Computed values

Calculations on AgZnInSe3 (space group Cm) (temperature: 900, bands: hse06, doping: 19) with Boltzmann transport at a constant relaxation time (r²SCAN's bands fitted to HSE06's, with spin-orbit coupling) yield a CRTA Seebeck coefficient α at n_h = 10¹⁹ cm⁻³ and T = 900 K of 465 μV K⁻¹, a transport effective mass at a hole density of 10¹⁹ cm⁻³ and 900 K of 0.79 mₑ, a N_v*K* for 10¹⁹ holes/cm³ at T = 900 K of 2.0, a p-type power factor maximised over carrier concentration at 900 K for a 10 fs scattering time of 31.2 μW/(cm K²), a maximum p-type power factor along the best axis at 900 K (τ = 10 fs) of 80.2 μW/(cm K²) and a p-type PF_best/PF_worst at 900 K and the optimal doping for the best axis of 33.0.